Pd2PtZn2 intermetallic (No. 65); r2SCAN meta-GGA; imaginary part of the interband dielectric function at 3 eV 9.3; imaginary part of the interband dielectric function at 5 eV 5.5
LaNiPdSbAs (P4/nmm); r2SCAN meta-GGA; DOS at the Fermi level 0.36 per eV per atom
La3Cr2AmV2O12 (P2); r²SCAN+U shifted to the HSE06 gap; refractive index extrapolated to infinite wavelength 2.31; electronic part of the relative permittivity (εel) 5.32; refractive index n (λ = 589 nm) 2.37; Δn (long-wavelength limit) 0.122; birefringence (λ = 589 nm) 0.629; direct optical absorption onset E_onset at 1 μm⁻¹ 1.99 eV
cobalt nickel silicide (CoNiSi2) (No. 31), (2,2) superlattice; DFT-LDA; calculated energy band gap 0.00 eV